DFT results

crystal & space group & theory & remark & result \\
\hline
HgZnSn$_{2}$Bi$_{4}$ & I$\bar{4}$ & hybrid DFT (HSE06) & - & volume of the conventional unit cell (16 atoms) 584.6 Å³ \\
YCoGa2 & Cmmm & r2SCAN+rVV10 & - & volume of the conventional unit cell (Z = 4) 284.2 Å³ \\
SbS$_{2}$F$_{6}$ & P2$_{1}$/c & r2SCAN+rVV10 & - & volume of the conventional unit cell (Z = 4) 559.8 Å³ \\
HfPd$_{3}$Te$_{2}$Se$_{6}$ & P1 & PET-OMAD-S (machine-learned potential) & - & volume of the conventional unit cell (Z = 1) 259.7 Å³; volume per atom 21.64 Å³ \\
Ba16Ag15SiSb15Te & Amm2 & HSEsol & - & volume of the conventional unit cell 2962 Å³; number of atoms in the cell 96; volume per atom 30.85 Å³ \\
BaSr$_{2}$VO$_{5}$ & I4/mcm & DFT (r2SCAN) & - & volume of the conventional unit cell 562.7 Å³; number of formula units Z 4 \\
Bi$_{2}$O$_{2}$(SO$_{3}$) & P1 & DFT (r2SCAN) & - & volume of the conventional unit cell 116.2 Å³; number of formula units Z 1; volume per atom 14.52 Å³ \\
Cd$_{3}$HgSe$_{2}$Te$_{2}$ & P3m1 & Stillinger-Weber (force field) & - & volume of the conventional unit cell 245.6 Å³; number of formula units Z 1 \\
Sc$_{4}$C$_{2}$SSe & Amm2 & PET-OMAD-S (machine-learned potential) & - & volume of the conventional unit cell (16 atoms) 245.8 Å³ \\
GeSiN$_{2}$O & Cm & MACE-MPA-0 (machine-learned potential) & - & volume of the conventional unit cell (20 atoms) 262.6 Å³ \\
Cs7Cu3As2 & P-3m1 & DFT (r2SCAN) & - & volume of the conventional unit cell (12 atoms) 758.8 Å³; volume per atom 63.23 Å³ \\
Ag$_{2}$GeMo$_{2}$S$_{3}$ & Pm & r2SCAN+rVV10 & - & volume of the conventional unit cell (8 atoms) 144.1 Å³ \\
Li3O & P-3m1 & DFT (r2SCAN) & - & volume of the conventional unit cell 932.0 Å³; number of atoms in the cell 80 \\
Cu8Ge & I4/mmm & vdW-DF-cx & - & volume of the conventional unit cell 213.2 Å³; number of atoms in the cell 18 \\
IrAg7 & Fm-3m & hybrid DFT (HSE06) & - & volume of the conventional unit cell (Z = 4) 543.9 Å³; volume per atom 17.00 Å³ \\
YAlAs$_{2}$ & Pmn2$_{1}$ & r2SCAN+rVV10 & - & volume of the conventional unit cell 1141 Å³; number of atoms in the cell 48 \\
SrInBi$_{2}$ & P4/nmm & r2SCAN+rVV10 & - & volume of the conventional unit cell 253.8 Å³; number of formula units Z 2 \\
CrWO$_{4}$ & P$\bar{1}$ & DFT (r2SCAN) & - & volume of the conventional unit cell (Z = 2) 125.6 Å³ \\
PdHf$_{2}$ & Fm$\bar{3}$m & rev-vdW-DF2 & - & volume of the conventional unit cell 261.4 Å³; number of formula units Z 4 \\
InAl3As4 & I-42m & hybrid DFT (HSE06) & doubtful: two programs disagree under PBEsol & volume of the conventional unit cell 386.5 Å³; number of formula units Z 2 \\
NbVMo & I4mm & DFT (PBEsol) & - & volume of the conventional unit cell 91.16 Å³; number of formula units Z 2 \\
In5P4As & I-4 & GFN1-xTB (tight binding) & - & volume of the conventional unit cell 537.1 Å³; number of formula units Z 2 \\
ScPb$_{2}$TaO$_{6}$ & Pmm2 & DFT (PBEsol) & - & volume of the conventional unit cell (Z = 1) 135.7 Å³ \\
PbSrHf2O6 & P4/mmm & DFT (PBEsol) & - & volume of the conventional unit cell 137.7 Å³; number of formula units Z 1 \\
BaCuO2 & P4/mmm & DFT (r2SCAN) & - & volume of the conventional unit cell 60.27 Å³; number of formula units Z 1 \\
Bi$_{2}$InGaO$_{6}$ & R3 & DFT (r2SCAN) & - & volume of the conventional unit cell (hexagonal axes, 30 atoms) 399.0 Å³ \\
Pt$_{2}$Cu$_{3}$Al$_{3}$ & P$\bar{6}$m2 & DFT (PBE) & - & volume of the conventional unit cell 121.4 Å³; number of atoms in the cell 8 \\
Zr6PtSn & Pm-3 & DFT (r2SCAN) & - & volume of the conventional unit cell (8 atoms) 168.9 Å³ \\
MgZrN$_{2}$ & P4/mmm & DFT (r2SCAN) & - & volume of the conventional unit cell 45.20 Å³; number of formula units Z 1 \\
ordered Mg$_{0.75}$Zn$_{0.25}$O & R$\bar{3}$m & SevenNet-l3i5 (machine-learned potential) & - & volume of the conventional unit cell (hexagonal axes) 234.7 Å³; number of atoms in the cell 24 \\
Rb$_{2}$CaCl$_{4}$ & I4/mmm & vdW-DF-cx & - & volume of the conventional unit cell (Z = 2) 451.2 Å³ \\
beta-molybdenum digermanide & - & HISS & - & volume of the conventional unit cell 87.62 Å³; number of formula units Z 2 \\